Calculated properties

| Crystal | Symmetry | Theory | Result |
|---|---|---|---|
| Cs2Zn3PuF12 | R-3m | HSE | calculated smallest direct gap 2.98 eV |
| Co2Rh5Ir3 | C2/m | r²SCAN | bulk resistivity times mean free path along the axis where the product is largest 10.9 ×10⁻¹⁶ Ω m² |
| LaAsO3 | P21/m | r²SCAN | u_rms(O) along a at 298 K 0.093 Å; root mean square displacement (RMSD) of O along the crystallographic b axis at 298 K 0.115 Å; rms displacement of O along c at 298 K 0.101 Å |
| Sr2Ni3Zn2 | C2/m | r²SCAN | modulus of the zinc nuclear quadrupole coupling e²Qq/h 22.1 MHz; highest-frequency Zn NQR line 6.04 MHz |